Simulation summary

According to r²SCAN, NbTaC2 (space group P4/nmm) has a density of states N(E) averaged over approximately EF ± 0.2 eV of 0.333 states/eV per atom, a Hill shear modulus of 218.0 GPa, a Hill-averaged Young's modulus of 534.7 GPa, a stiffness matrix element C11 of 604.3 GPa, a stiffness matrix element C12 of 246.3 GPa and a stiffness matrix element C13 of 130.4 GPa. According to WC, antifluorite Na2O (pressurized to 10 GPa) has a conduction-band effective mass of 0.35 m_0. According to r²SCAN, TiFePt2 (space group P4/mmm, no. 123) has a mass density of 14.28 g/cm³, a crystal binding energy relative to isolated atoms of 5.94 eV/atom and a density of states at the Fermi energy of 0.37 per eV per atom. At the PBEsol level, rock salt YAs (-1.5% (001) biaxial strain) (remark: doubtful) shows a ħω_p,ab of 2.674 eV. According to r²SCAN, Co2GeS4 (space group P-42m, no. 111) has an enthalpy of formation of -0.45 eV/atom. At the HSE06 level, BaGeP2S6 (space group P2_1, no. 4) shows a calculated band-gap energy of 3.43 eV. According to r²SCAN+rVV10, AlAsO4 (space group Cmmm, no. 65) has a mass density of 5.16 g/cm³, a ΔE vs. competing phases of -99 meV atom⁻¹ and a crystal binding energy relative to isolated atoms of 5.27 eV/atom. When AlAsO4 (P3121) is measured, the density is 3.25 g/cm³. According to PBEsol, Al3NP2 (space group P3m1, no. 156) (-1.6% (11-20) biaxial strain) has an E(ε) − E(0) of 5.813 meV atom⁻¹ and a ⟨σ∥⟩ (tension positive) of -3.463 GPa. According to r²SCAN+U, Ca2MnAlO5 (space group Ima2, no. 46) has a mass density of 3.73 g/cm³, a ΔE vs. competing phases of -6 meV atom⁻¹ and a density of states at the Fermi energy of 0.06 per eV per atom. According to r²SCAN, Na8P2Se (space group Immm, no. 71) has a total magnetic moment per atom of 0.00 μB per atom. According to G₀W₀@r²SCAN, SnAsBr (space group P-3m1, no. 164) (start: r²SCAN) has a smallest direct energy gap from single-shot GW with r²SCAN orbitals and eigenvalues of 1.78 eV and a minimum direct gap minus fundamental gap from G0W0 on top of r2SCAN of 0.00 eV. According to r²SCAN+rVV10, CsI2F3 (space group I4/mmm, no. 139) has a mass density of 4.31 g/cm³, a ΔE vs. competing phases of 182 meV atom⁻¹ and a crystal binding energy relative to isolated atoms of 2.62 eV/atom.